Computed values

When the tantalum tungsten oxide TaWO$_4$ (P-6m2, hexagonal) is calculated with rev-vdW-DF2, the unit cell volume is 72.06 Å³, the number of atoms in the cell is 6 and the volume per atom is 12.01 Å³.

When the nickel selenide NiSe$_4$ (P2$_1$/c, monoclinic) is calculated with r2SCAN+rVV10, the unit cell volume (Z = 2) is 213.8 Å³ and the volume per atom is 21.38 Å³.

When the cesium cobalt bromide CsCoBr$_3$ (P6$_3$/mmc, hexagonal) is calculated with DFT-PBE, the unit cell volume (Z = 2) is 328.0 Å³.

We ran DFT-PBEsol on Ca2CuAgCoO2S2 (I-4m2) and found that its unit cell volume (Z = 2) is 259.7 Å³.

We ran r2SCAN+D3(BJ)-ATM on Cl11 Cs4 Ge1 I1 Sn1 (Cm, monoclinic) and found that its unit cell volume is 1146 Å³ and its number of formula units Z is 2.

When LiMnAs (P4/nmm) is calculated with PET-OMat-S (machine-learned potential) (remark: not the ground state), the unit cell volume is 94.03 Å³ and the number of formula units Z is 2.

We ran DFT (r2SCAN) on Sr2CuF6 (I4/mmm) and found that its unit cell volume is 240.8 Å³ and its number of formula units Z is 2.

We ran r2SCAN+rVV10 on Hf2Zr2As (P-3m1) and found that its unit cell volume is 110.1 Å³ and its number of formula units Z is 1.

When C1 Pb1 Sn1 Te1 (R3m, rhombohedral) is calculated with rVV10, the unit cell volume (hexagonal axes, Z = 3) is 369.0 Å³ and the volume per atom is 30.75 Å³.

When La7YSe12 (C2) is calculated with PET-OMAD-S (machine-learned potential), the unit cell volume (Z = 2) is 1348 Å³ and the volume per atom is 33.71 Å³.

When Zr4Ag3AuZn4 (Imm2) is calculated with SevenNet-0 (machine-learned potential), the unit cell volume (Z = 2) is 444.1 Å³.

We ran r2SCAN+rVV10 on the potassium tin iodide K$_6$SnI$_8$ (Fm-3m, cubic) and found that its unit cell volume (Z = 4) is 2698 Å³.

We ran DFT (LDA) on aluminum antimonide and found that its unit cell volume is 230.4 Å³ and its number of atoms in the cell is 8.

We ran DFT-PBEsol on kagome-staircase nickel orthovanadate and found that its unit cell volume (52 atoms) is 535.0 Å³ and its volume per atom is 10.29 Å³.

We ran DFT (r2SCAN) on LaFeCuAl5 (Imm2) and found that its unit cell volume (Z = 2) is 280.5 Å³.

We ran r2SCAN+rVV10 on MoCo4Al3 (P4/mmm) and found that its unit cell volume (8 atoms) is 95.72 Å³ and its volume per atom is 11.96 Å³.

We ran DFT (r2SCAN) on MnCo3 (Pm-3m) and found that its unit cell volume (4 atoms) is 46.96 Å³.

We ran hybrid DFT (HSE06) on Cd$_4$Cu intermetallic (I4/mmm, tetragonal) and found that its unit cell volume (10 atoms) is 196.7 Å³ and its volume per atom is 19.67 Å³.

We ran hybrid DFT (HSE06) on Cd4 Se3 Te1 (Pmm2, orthorhombic) and found that its unit cell volume is 243.8 Å³, its number of formula units Z is 1 and its volume per atom is 30.48 Å³.

We ran hybrid DFT (HSE06) on Ca4 Ge1 Se5 (I4, tetragonal) and found that its unit cell volume is 516.2 Å³ and its number of atoms in the cell is 20.

When rubidium triborate (C2/c, monoclinic) is calculated with r2SCAN+rVV10, the unit cell volume (Z = 8) is 763.2 Å³.

When Ba2Mn2BiAs3 (Imm2) is calculated with DFT (r2SCAN), the unit cell volume (16 atoms) is 438.2 Å³.

We ran DFT (r2SCAN) on Y3UZr2N6 (C2/m) and found that its unit cell volume is 326.6 Å³, its number of formula units Z is 2 and its volume per atom is 13.61 Å³.

We ran r2SCANh on In8Ga24P31N (P1) and found that its unit cell volume is 1350 Å³ and its number of formula units Z is 1.

When praseodymium (P6$_3$/mmc, hexagonal) is calculated with MACE-MPA-0 (machine-learned potential), the unit cell volume is 73.41 Å³ and the number of atoms in the cell is 2.

We ran DFT (r2SCAN) on the lanthanum indium sulfide LaInS$_2$ (Amm2, orthorhombic) and found that its unit cell volume (8 atoms) is 191.5 Å³ and its volume per atom is 23.94 Å³.

We ran hybrid DFT (HSE06) on Ta$_2$CrMn$_2$Co intermetallic (C2/m, monoclinic) and found that its unit cell volume (Z = 2) is 153.7 Å³.

We ran DFT-PBE on Ag1 Na1 O6 Sb1 Ta1 (R3, rhombohedral) and found that its unit cell volume (hexagonal axes) is 366.1 Å³ and its number of atoms in the cell is 30.

When Ni4TiPbO8 (F-43m) is calculated with MACE-MPA-0 (machine-learned potential) (remark: not the ground state), the unit cell volume is 634.8 Å³, the number of atoms in the cell is 56 and the volume per atom is 11.34 Å³.

We ran r2SCAN+rVV10 on tellurium dioxide (C2/c, monoclinic) and found that its unit cell volume is 1409 Å³, its number of formula units Z is 32 and its volume per atom is 14.68 Å³.

When Mg3V2O8 (R-3m) is calculated with DFT (r2SCAN), the unit cell volume (hexagonal axes) is 426.7 Å³, the number of atoms in the cell is 39 and the volume per atom is 10.94 Å³.

When TiNi$_2$Zn$_2$ intermetallic (I4/mmm, tetragonal) is calculated with DFT-PBE, the unit cell volume is 131.8 Å³ and the number of formula units Z is 2.